Al1 Sn2 Y5 (I4/mcm, No. 140)
functional: r2SCAN meta-GGA
K: 56.7 GPa